First-principles data

## FeNi (Pmma)
r2SCAN results
enthalpy of formation: -0.1 eV/atom

## ordered Mg0.2Cd0.8Te (R3m, no. 160)
r2SCAN+rVV10 results
dE_g/dP: 77.4 meV/GPa
computed band gap volume deformation potential: -3.21 eV
computed rate of change of the minimum vertical gap with the natural logarithm of volume: -3.21 eV
B: 41.5 GPa

## FeNiAs (P-62m, no. 189), spins 120° order
WC results
N(E) within ~0.2 eV of EF: 0.743 states/eV per atom
largest local magnetic moment (spin contribution): 2.407 μB

## C16H14CuN8 (P2_1/c, no. 14)
HSE06 results
max abs(m) in Cu atomic spheres: 0.70 μB

## CsCd4As3 (R-3m, no. 166)
r2SCAN+rVV10 results
real part of the dielectric constant at a wavelength of 633 nm: 8.9
imaginary part of the dielectric function at 633 nm: 7.8

## NiCu3Ga4Al4 (I-42m, no. 121)
r2SCAN results
Ep,mid/Ep,max of the three principal plasma energies: 1
flat-surface solar absorptance: 27 %
visible light transmittance of a film 10 nm thick: 42 %
plasmonic figure of merit −ε′/ε″ at 633 nm: 0.64
optical reflectivity at a wavelength of 633 nm: 54 %
reflectance difference between polarizations at 633 nm: 2 points

## Zr3Mn2Ag (P4/mmm, no. 123)
r2SCAN results
volume-specific absorption cross-section σ_abs/V of a small sphere in H₂O (400–700 nm): 19 μm²/μm³
volume-specific absorption cross-section σ_abs/V of a small sphere in H₂O (700–1350 nm): 5.6 μm²/μm³

## SrMg5Zn2 (Immm, no. 71), neutral V_Mg (9-fold site), 24-atom cell
PBEsol results
N(E) within ~0.4 eV of EF: 0.489 states/eV per atom

## Cd2MnPuO6 (R-3)
r2SCAN+U results
computed Eg (direct): 1.43 eV
computed band gap with SOC: 1.13 eV

## Y3MnAl3Ga2 (P-62m, no. 189), on the lattice of Y3MnAl3Si2
PBEsol results
N(E) within ~0.2 eV of EF: 0.530 states/eV per atom
DOS spin polarization near EF: -45.21 %
largest local magnetic moment (spin contribution): 2.539 μB

## Hg0.25Zn0.75S0.9375Te0.0625/AlSb0.1875As0.8125 interface, (110) orientation, at the in-plane lattice constant of GaAs
HSE06 + SOC results
remark: this method failed a lab check: barrier for electrons
Ec(AlAs0.8125Sb0.1875) - Ec(Hg0.25Zn0.75S0.9375Te0.0625): 0.483 eV

## cubic TiN (100)/tetragonal TlInSe2 (211)
r2SCAN+rVV10 with HSE06 band edges results
remark: this method failed a lab check: a barrier's change between two metals on one substrate
Schottky barrier height for electrons: -0.357 eV
Schottky barrier height for holes: 1.31 eV